[LMBJ] NaMnCl3 in R-3 (remark: other calculations of this phase find no net moment): net moment per formula unit = 5.0 μB
[vdW-DF-cx] Ca2LaN2 in R-3m: magnetic moment per formula unit = 0.00 μB
[r²SCAN] La2Rh3C2 in Cmmm: total spin moment = 0.00 μB/formula unit
[PBE] Mn2NiSi in I-4m2 (remark: doubtful): net magnetic moment = 0.67 μB/formula unit
[r²SCAN] Th4Ni3Ge in Pmm2 (remark: the magnetic order is undecided): magnetic moment = 1.43 μB per formula unit
[LDA] full-Heusler Rh2NiSn: magnetic moment per formula unit = 0.85 μB
[PBEsol+U+SOC] SrFeOsO6 in P312 (remark: doubtful): magnetic moment = 1.22 μB/formula unit
[r²SCAN] Sr3LaTi4N8 in Pmm2: total spin moment = 0.00 μB per formula unit
[PBEsol] FeCoNi in Imm2: net moment = 4.84 μB per formula unit
[rev-vdW-DF2] K2CuInCl6 in R3: magnetic moment = 0.00 μB/formula unit
[r²SCAN+rVV10] Si4As2O11 in Cm: net magnetic moment per formula unit = 0.00 μB
[PBEsol+SOC] TiAu2Al in P4/mmm: net moment = 0.87 μB/formula unit
[PBEsol] manganese bismuthide in P6_3/mmc: magnetic moment = 3.40 μB/formula unit
[r²SCAN] Cd3InSe4 in I-42m: total magnetic moment per formula unit = 0.00 μB
[r²SCAN] Ti8CN7 in Fm-3m: magnetic moment = 0.00 μB per formula unit
[r²SCAN+U] Co3O2F4 in P-1: net moment = 3.00 μB/formula unit